Calculated properties

Mn9Fe11Ge12 (P-62m)
functional: DFT-r2SCAN
net moment: 55.71 μB/formula unit

ZrGa (Pnma)
functional: DFT-r2SCAN
net moment: 0.00 μB/formula unit

monoclinic EuGaO2Cl (C2/m)
functional: DFT-r2SCAN
remark: the magnetic order is undecided
net moment: 7.0 μB/formula unit

monoclinic MoMnBr5 (C2/c)
functional: DFT-HSE06
remark: another spin order may be lower
net moment: 2.00 μB/formula unit

hexagonal Ir9Ni3C5 (P-62m)
functional: DFT-PBE
remark: another spin order may be lower
net moment: 3.55 μB/formula unit

orthorhombic CoPtPdNi (Pmmm)
functional: DFT-PBE
remark: another spin order may be lower
net moment: 3.56 μB/formula unit

hexagonal La2AgPO2 (P6_3/mmc)
functional: DFT-r2SCAN
net moment: 0.00 μB/formula unit

β-Al2TiO5
functional: DFT-r2SCAN
net moment: 0.00 μB/formula unit

K2IrClF5 (Cmcm)
functional: DFT-r2SCAN
net moment: 0.00 μB/formula unit

orthorhombic Mn3Ga2Si4 (Cmcm)
functional: DFT-PBEsol
net moment: 0.00 μB/formula unit

tetragonal MnNi14Sb (P4/mmm)
functional: DFT-r2SCAN
net moment: 12.21 μB/formula unit

tetragonal Y2OsO6 (P4_2/mnm)
functional: DFT-r2SCAN
remark: the magnetic order is undecided
net moment: 2.00 μB/formula unit